Compound & Space group & System & Theory & Remark & Result \\
\hline
NdDy$_{3}$S$_{6}$ & P2$_{1}$/m & - & r2SCAN & - & mean atomic volume 23.7 Å³/atom \\
lithium gallium selenide (LiGaSe$_{2}$) & Pna2$_{1}$ & at T = 300 K & r2SCAN & - & κ$_{ph}$ 7.7 W/m·K; k$_{L}$ (no isotope scattering) 7.9 W/m·K; phonon thermal conductivity for a grain size of 100 nm 3.7 W/m·K; phonon thermal diffusivity D$_{ph}$ 4.8 mm²/s; C$_{V}$ 1.61 MJ/(m³ K); anharmonic phonon linewidth as a percentage of phonon frequency (weighted by heat capacity) 1.0 \\
KTl3F4 & Pm & - & AM05 & - & mean atomic volume 22.0 Å³/atom \\
calcium thiogallate (CaGa$_{2}$S$_{4}$) & Cccm & electron transport & HSE06 + SOC & - & Seebeck coefficient S at T = 900 K and doping concentration 1e+18 cm⁻³ -664 uV/K; Seebeck coefficient S at T = 900 K and doping concentration 1e+19 cm⁻³ -466 uV/K; Seebeck coefficient S at T = 900 K and doping concentration 1e+20 cm⁻³ -271 uV/K; Seebeck coefficient S at T = 900 K and doping concentration 1e+21 cm⁻³ -98 uV/K \\
Cs3DyF6 & C2/m & - & r2SCAN shifted to the HSE06 gap & 4f levels left out & direct absorption onset at α = 1 μm⁻¹ 8.33 eV; theoretical onset–gap separation (E$_{onset}$ − E$_{gap}$) 0.21 eV; direct absorption onset at α = 10 μm⁻¹ 9.45 eV; absorption coefficient at 589 nm from direct transitions 0.00 per μm; limiting efficiency of a 0.5-micrometre-thick solar cell based on the direct absorption spectrum 0.0 % \\
CaAu$_{2}$Si & R$\bar{3}$m & - & PBEsol & doubtful & phonon resistivity ρ$_{ph}$ perpendicular to c at T = 300 K 21.04 uOhm cm; phonon-induced electrical resistivity in the c direction at 300 K 158.6 uOhm cm; EPC constant λ 1.093; mean free path of electrons at 300 K 3.967 nm \\
La$_{4}$In$_{5}$ & P6$_{3}$/mcm & - & r2SCAN & - & Im ε$_{inter}$ at ħω = 3 eV 8.0; Im ε$_{inter}$ at ħω = 5 eV 7.0 \\
RhIr$_{2}$Te$_{6}$ & C2/m & substitutional Bi on the Ir site, 1/12 substitution & TM & doubtful: it includes the strain energy of another functional's geometry & energy of substitution 1.99 eV \\
Cr$_{2}$TiTe$_{4}$ & Cm & - & HSE06 & - & theoretical E$_{g}$ (one spin channel) 1.09 eV \\
SnGe$_{3}$Se$_{3}$Te & R3m & (11$\bar{2}$0) slab, d$_{slab}$ = 6.1 Å & HISS+SOC & - & theoretical energy band gap 1.32 eV \\
a-Hf$_{0.71}$Ta$_{0.12}$Al$_{0.1}$Zr$_{0.07}$O$_{2.01}$ & - & - & r2SCAN+rVV10 & a learned potential made the glass & average Born effective charge of Al 3.17 e; average Born effective charge of Hf 5.01 e; average Born effective charge of O -2.44 e; average Born effective charge of Ta 5.76 e; average Born effective charge of Zr 5.11 e \\
Y4PNS2 & P2/m & - & r2SCAN & - & electronic density of states at the Fermi level N(E$_{F}$) 0.29 per eV per atom \\